DFT results

Q: What does r2SCAN give for GdBiCu2O2S2 [P4mm]?
A: The cell volume per atom is 15.7 A^3/atom.

Q: What does r2SCAN give for Sr2AgAu6Al [C2/m]?
A: The Bader partial charge averaged over Sr sites is 1.50 e, the Bader partial charge averaged over Ag sites is -0.06 e, the Bader partial charge averaged over Au sites is -0.81 e and the Bader partial charge averaged over Al sites is 1.93 e.

Task: estimate the r2SCAN result for Sr2CuZn2P3 [P6_3/mmc].
Answer: CBM effective mass 0.56 mₑ

Q: What does AM05 give for MnCu4ZnGa2 [P4/mmm]?
A: The DOS near E_F (about ±0.4 eV) is 0.367 states/eV per atom, the spin polarisation of the electronic states near the Fermi level is -12.20 % and the largest atomic spin magnetic moment is 3.146 μ_B.

Task: estimate the HSE06 result for Tl3OsBr2Cl6 [C2/m].
Answer: calculated band gap 0.70 eV

Q: What does r2SCAN give for perovskite LaPdO3?
A: The ⟨ε_2^inter⟩ (800–2500 nm) is 5.4.

Task: estimate the r2SCAN+rVV10 result for a substitutionally disordered alloy of AsSbTe3 [R-3m].
Answer: average nearest-neighbor distance d(As–Te) 2.96 Å and average nearest-neighbor distance d(Sb–Te) 3.07 Å

Q: What does PBEsol give for CsRbAu2Br2F4 [Cm] (remark: doubtful)?
A: The average high-frequency dielectric constant is 2.826 and the orientationally averaged refractive index in the long-wavelength limit is 1.681.